CaPZr (P4/nmm, #129) by DFT-r2SCAN → reflectance (λ = 450 nm) 32 %, reflectance (λ = 550 nm) 30 %, reflectance (λ = 633 nm) 39 %, reflectance (λ = 650 nm) 40 %
CoCuMnZn (F-43m, #216) by DFT-r2SCAN → reflectance (λ = 450 nm) 39 %, reflectance (λ = 550 nm) 57 %, reflectance (λ = 633 nm) 59 %, reflectance (λ = 650 nm) 61 %
CaY2HfAs4 (P2/m) by DFT-r2SCAN → reflectance (λ = 450 nm) 37 %, reflectance (λ = 550 nm) 40 %, reflectance (λ = 633 nm) 39 %, reflectance (λ = 650 nm) 39 %
FePd2Pt (P4/mmm, #123) by DFT-r2SCAN → reflectance (λ = 450 nm) 64 %, reflectance (λ = 550 nm) 68 %, reflectance (λ = 633 nm) 70 %, reflectance (λ = 650 nm) 70 %